Sr3ZnPdO6 [R-3c], interstitial O, in the growth that favours it most; r²SCAN with HSE06 band edges; formation energy in the +1 charge state with the Fermi level at the valence band maximum 1.22 eV; formation energy in the -1 charge state with the Fermi level at the valence band maximum 4.78 eV; formation energy in the -2 charge state with the Fermi level at the valence band maximum 7.51 eV
Sn3PtS6Se2 [P3m1], As replacing Se (As_{Se}) (next to 3 Pt), substitution level 1/6; r²SCAN+D3(BJ); substitution energy E_sub 0.94 eV
Ti2CrN [R-3m]; LDA (remark: doubtful: it includes the strain energy of another functional's geometry); ΔEf -0.88 eV per atom
AgHgSF [Pmma]; an optimally tuned hybrid (PBE-based, with a spin-orbit correction); theoretical smallest vertical gap minus fundamental gap at the optimally tuned hybrid level 0.00 eV
YScHf2N4 [Imma]; r2SCAN; visible transmittance T_vis at a film thickness of 10 nm 90 %; width of the hyperbolic frequency range 0.00 eV; average interband dielectric loss factor ε″ over the 800–2500 nm band 3.1
Ag2InAl [C2/m]; r2SCAN; N(EF) 0.31 per eV per atom
CuPd2S4 [Cmmm]; r2SCAN; unscreened Drude plasma frequency ħω_p 2.42 eV; minimum unscreened ħω_p over polarizations 0.77 eV; energy of the lowest plasmon mode 20.49 eV; percentage of solar radiation absorbed by an opaque slab 45 %; visible transmittance T_vis at a film thickness of 10 nm 23 %; width of the hyperbolic frequency range 0.41 eV
SrCuSn [Imm2]; r2SCAN; mean atomic volume 24.8 Å3/atom
Ti5Co4Au [P4/mmm]; r2SCAN; logarithmic derivative of the magnetic moment with respect to volume 1.79; bulk modulus (K) 157 GPa
monoclinic Ga2O3, complex formed by Cl replacing O and F replacing O (Cl_{O}–F_{O}); HSE06 (remark: shallow levels aren't counted); lowest-energy charge state throughout the bandgap 2 e
TaNb2 [I4/mmm]; r2SCAN; density ρ 11.27 g cm⁻³; energy above the convex hull of competing phases 4 meV atom⁻¹; crystal binding energy relative to isolated atoms 6.94 eV per atom; electronic DOS g(EF) 1.31 per eV per atom
Ag3SbO4 [P4_122]; r2SCAN (remark: has imaginary modes; without LO-TO splitting); highest-frequency Γ mode without LO–TO splitting 632 cm⁻¹
Mo2C [P-31m], Ge replacing C (Ge_{C}) (site 2 of 2), substitution level 1/9; HSEsol; mean density of states in a window of roughly ±0.4 eV centred on EF 0.488 states/eV per atom
Li3Pa2USe6 [C2/m]; r2SCAN; N(EF) 0.38 per eV per atom
CoIr6B3 [P2_1/m]; r2SCAN; Vzz(Co) 3.30 ×10²¹ V/m²; Co quadrupolar asymmetry parameter ηQ 0.65; unsigned quadrupole coupling constant (QCC) of Co 33.5 MHz; maximum cobalt nuclear quadrupole resonance (NQR) frequency 6.86 MHz
SrLuCuS3 [Cmcm], Mg replacing Lu (Mg_{Lu}), under the most favorable growth conditions for the defect; r²SCAN with HSE06 band edges; E_form (EF at midgap) 0.02 eV